When tetragonal strontium oxide SrO2 [I4_1/amd, #141] is calculated with DFT (PBEsol), the volume of the conventional unit cell (Z = 4) is 229.4 Å³ and the volume per atom is 19.12 Å³.
We ran r2SCAN meta-GGA on cubic sodium beryllium tantalum oxide NaBe4TaO7 [F-43m, #216] and found that its unit-cell volume is 457.1 Å³ and its number of formula units Z is 4.
We ran PET-OMat-S (machine-learned potential) on rorisite (CaFCl) [P4/nmm] and found that its unit-cell volume (Z = 2) is 106.0 Å³ and its volume per atom is 17.67 Å³.
When orthorhombic ordered SrGe0.25Si0.75 [Pmm2, #25] is calculated with PET-MAD-S 1.6 (machine-learned potential), the volume of the conventional unit cell (8 atoms) is 224.1 Å³.